1. V6CrSi (vanadium chromium silicide) (space group Amm2): r²SCAN volume-normalised absorption cross-section of a small spherical particle in water over 400–700 nm 10 μm²/μm³, volume-normalised absorption cross-section of a small spherical particle in water over 700–1350 nm 3.6 μm²/μm³
2. Au4CuInSn6 (space group R3), neutral Au vacancy (site 4 of 4), 24-atom cell: HSE06 DOS within ~0.4 eV of EF 0.354 states/eV per atom
3. Pd7BiAs2 (palladium bismuth arsenide) (space group Fmmm), neutral Pd vacancy (VPd) (10-fold site), 30-atom supercell, referenced to the pure elements: PET-OMat-S (machine-learned potential) (remark: doubtful) ΔEf 0.58 eV
4. CrVO4-type InPO4 (space group Cmcm), O-site F (FO), at (0, 0.25, 0.06), Wyckoff 8f, defect E_form minimized over allowed chemical potentials: r²SCAN with HSE06 band edges (remark: further charges may be stable) defect formation energy ΔHD,q (q = +1, EF = EV) -2.49 eV, defect formation energy ΔHD,q (q = 0, EF = EV) 1.16 eV, defect formation energy ΔHD,q (q = -1, EF = EV) 5.82 eV
5. Ba-Zn-Sn compound BaZnSn (space group P63/mmc): r²SCAN imaginary part of the interband dielectric function at 3 eV 14, imaginary part of the interband dielectric function at 5 eV 6.9
6. Ta-Mo-Pt compound TaMoPt4 (space group Pmmm): HSE06 compression modulus 295 GPa
7. La3Sn2O (lanthanum tin oxide) (space group Pnma): r²SCAN Sn 5p orbital occupancy per atom 3.0, mean energy of the filled tin 5p states measured from the Fermi level -0.98 eV, O 2p orbital occupancy per atom 4.7, mean energy of the filled oxygen 2p states measured from the Fermi level -4.44 eV
8. RbIn2GaI4 (rubidium indium gallium iodide) (space group P2/m): PBEsol (remark: doubtful) direction-averaged hole mass mh (harmonic mean) 0.266 m_e
9. BiNiO(AsO4) (space group P-1), (12-1) surface, ending in O (out of 3 O) over Ni, BiO, As, O, 2 O (out of 3 O) and 3 O: r²SCAN+U E_surf 0.97 J/m^2
10. Sr-Pd-Zn compound SrPd8Zn4 (space group I4/mmm): r²SCAN Sr 4d PDOS at EF (states/eV/Sr atom) 0.30, Pd 4d PDOS at EF (states/eV/Pd atom) 0.24, Zn 3d PDOS at EF (states/eV/Zn atom) 0.007
11. non-crystalline SnO2-In2O3-Ga2O3 (26.1 mol% In2O3 and 18.8 mol% Ga2O3, balance SnO2): r²SCAN+rVV10 (remark: a learned potential made the glass) isochoric specific heat capacity from harmonic phonons at 100 K 0.166 J g⁻¹ K⁻¹, isochoric specific heat capacity from harmonic phonons at 150 K 0.246 J g⁻¹ K⁻¹, isochoric specific heat capacity from harmonic phonons at 200 K 0.308 J g⁻¹ K⁻¹, isochoric specific heat capacity from harmonic phonons at 250 K 0.355 J g⁻¹ K⁻¹, isochoric specific heat capacity from harmonic phonons at 300 K 0.389 J g⁻¹ K⁻¹, isochoric specific heat capacity from harmonic phonons at 400 K 0.432 J g⁻¹ K⁻¹
12. Al4Ga3P6As (space group R3m): PET-MAD-S 1.6 (machine-learned potential) heat of formation -0.63 eV per atom
13. Sr-Mg-Ag compound SrMg2Ag4 (space group I4/mmm): PET-OMat-S (machine-learned potential) (remark: without LO-TO splitting) highest Γ-point phonon frequency 328 cm⁻¹
14. Pd4PtSb2 (palladium platinum antimonide) (space group P4/mmm): r²SCAN heat of formation -0.36 eV per atom
15. Mg4SSe3 (space group P3m1): PBEsol elastic stiffness coefficient c33 70.92 GPa, elastic stiffness coefficient c44 14.28 GPa, Poisson's ratio (Hill) 0.362, vL (polycrystal) 4.831 km/s, speed of sound (shear waves, polycrystal) 2.245 km/s, θD from the mean sound velocity 256.8 K
16. Ta2VSnSe8 (tantalum vanadium tin selenide) (space group P3m1): rev-vdW-DF2 volumetric mass density 7.053 g cm⁻³, avg. NN distance rNN 2.610 Å, lattice parameter a 3.562 Å, unit-cell edge length c 24.92 Å, average distance from the Ta site to its 6 nearest neighbors 2.622 Å
17. Fe-Ni-Zn compound FeNi5Zn4 (space group P4/mmm): r²SCAN iron electric field gradient (Vzz) 1.25 ×10²¹ V/m², (Vxx − Vyy)/Vzz at the Fe site 0.00
18. ZnIn2Te4 (space group I-4): r²SCAN+rVV10 average QTAIM charge of Zn 0.57 e, average QTAIM charge of In 0.81 e, average QTAIM charge of Te -0.55 e
19. CaCu9Zn2 (space group I41/amd): r²SCAN real dielectric function ε1(633 nm) -16, dielectric loss factor ε″ at 633 nm wavelength 6.6
20. Ca3YB24 (space group Cmmm): r²SCAN resistivity–mean free path product along the worst axis 77.3 ×10⁻¹⁶ Ω m²
21. MnGa4 (space group Pnnm), (100) surface: r²SCAN work function 4.39 eV
22. SnSe3 (tin selenide) (space group P21/m): r²SCAN+rVV10 reflectance (λ = 450 nm) 49 %, reflectance (λ = 550 nm) 48 %, reflectance (λ = 633 nm) 46 %, reflectance (λ = 650 nm) 46 %
23. P63mc InN(10-10) on Immm K2PtS2(011): r²SCAN+rVV10 ideal work of separation 1.17 J/m^2, minimum interfacial distance 2.62 Å, interfacial dipole energy 2.38 eV
24. Fr5HF4 (1 0 0) (space group I4/m), 9.7 Å slab: HSE06 vertical distance between the film's topmost and bottommost nuclei 8.826 Å, smallest interatomic separation 2.845 Å